Calculated properties

Q: What does DFT (r2SCAN) give for VNi3Pt3 [P63/m]?
A: The volume of the conventional unit cell is 182.3 Å³ and the number of atoms in the cell is 14.

Task: estimate the DFT (r2SCAN) result for NaKSe [R-3m].
Answer: unit cell volume (hexagonal axes, 18 atoms) 620.4 Å³

Task: estimate the MACE-MPA-0 (machine-learned potential) result for ScTaPd2Sn2 [R3m].
Answer: unit cell volume (hexagonal axes) 374.3 Å³, number of formula units Z 3 and volume per atom 20.79 Å³

Q: What does hybrid DFT (HSE06) give for Ca6MgCd3Al2 [I4mm]?
A: The unit cell volume is 674.7 Å³ and the number of formula units Z is 2.